| formula | space group | case | functional | remark | result |
|---|---|---|---|---|---|
| Sc4Ni2In3Si | P2/m, No. 10 | - | r2SCAN | - | E_f -0.59 eV/atom |
| C2H7O2N3 | P-1, No. 2 | - | r2SCAN+rVV10 | - | shortest H–N distance 1.03 Å; shortest C–H distance 1.09 Å; shortest O–N distance 1.26 Å; first-neighbor distance r(N–N) 1.29 Å |
| La6WO12 | R-3, No. 148 | antisite lanthanum on the tungsten sublattice (La_W) | DD-RSH-CAM | - | triple acceptor level (3-/2-) above Ev 1.66 eV; triple acceptor level (3-/2-) below Ec 4.02 eV |
| Cu6InGa | Pmm2, No. 25 | - | r2SCAN | - | hyperbolic spectral bandwidth Δ(ħω) 0.00 eV; interband ε2 averaged over 800–2500 nm 21 |
| NaLi3B2F10 | C2/m, No. 12 | +1% biaxial strain in the (001) plane, other dimensions held | BEEF-vdW | - | E(ε) − E(0) 0.139 meV per atom; mean in-plane normal stress in the tension-positive convention 0.935 GPa |
| BaSrO2 | R-3m, No. 166 | - | an optimally tuned hybrid (PBE-based, with a spin-orbit correction) | - | calculated direct–fundamental bandgap difference (optimally tuned hybrid functional) 0.00 eV |
| ZrSi2-type TiGe2 | - | - | r2SCAN | - | magnetization M 0.00 μ_B/atom |
| Cs2Tb2HfTe6 | C2/m, No. 12 | - | HSE06 | 4f levels left out | calculated direct band gap 2.08 eV; calculated SOC-corrected band gap 1.14 eV; calculated lowest direct energy gap with spin–orbit effects 1.71 eV |
| TmBiO3 | R-3, No. 148 | carriers: electrons | a model fitted to full electron-phonon transport (PBEsol, on bands fitted to HSE06's) | - | optimal orientation-averaged n-type S²σ from a model fitted to full e-ph matrix elements 3.0 μW/(cm K²) |
| Yb2CdSb2 | Cmc21 | electrons | HSE06 + spin-orbit coupling | - | highest power factor normalised by the relaxation time at 300 K 1.7 ×10¹⁰ W/(m K² s); highest power factor normalised by the relaxation time at 600 K 5.7 ×10¹⁰ W/(m K² s); highest power factor normalised by the relaxation time at 900 K 10 ×10¹⁰ W/(m K² s) |
| Ca3PN(110) (Pm-3m)/AlInP2(112) (P-4m2) [zincblende (110)] stack | - | - | r2SCAN+rVV10 | - | ideal work of separation 0.857 J/m²; smallest cross-interface atomic separation 2.68 Å |
| FePS | Pmn21, No. 31 | - | r2SCAN | - | real permittivity ε′ at 633 nm 16; Im(ε) at 633 nm 10 |